Ti$_{3}$SnC$_{2}$ MAX phase (space group P6$_{3}$/mmc, hexagonal)
functional: DFT (r2SCAN)
volume of the conventional unit cell (12 atoms): 159.2 Å³

Ti$_{2}$NbAl$_{9}$ (space group P$\bar{3}$m1, trigonal)
functional: PET-OMAD-S (machine-learned potential)
volume of the conventional unit cell (12 atoms): 185.6 Å³

Si$_{3}$C$_{2}$N$_{6}$ (space group R$\bar{3}$c, rhombohedral)
functional: hybrid DFT (HSE06)
volume of the conventional unit cell (hexagonal axes, 66 atoms): 582.8 Å³

ZrSi$_{2}$C$_{3}$ (space group Pmm2, orthorhombic)
functional: hybrid DFT (HSE06)
volume of the conventional unit cell: 145.9 Å³
number of atoms in the cell: 12
volume per atom: 12.16 Å³

L12 Pt$_{3}$Fe
functional: DFT (PBE)
remark: not the ground state
volume of the conventional unit cell: 59.84 Å³
number of atoms in the cell: 4

K$_{2}$Hf(BO$_{3}$)$_{2}$ (space group R$\bar{3}$m, rhombohedral)
functional: DFT (r2SCAN)
volume of the conventional unit cell (hexagonal axes, Z = 3): 420.1 Å³

Co$_{2}$NiCu$_{3}$Sn$_{6}$ (space group R$\bar{3}$, rhombohedral)
functional: r2SCAN+rVV10
volume of the conventional unit cell (hexagonal axes, Z = 3): 626.2 Å³

orthorhombic Ni$_{4}$Nb$_{2}$O$_{9}$ (space group Pbcn, orthorhombic)
functional: r2SCAN+U
volume of the conventional unit cell (60 atoms): 636.0 Å³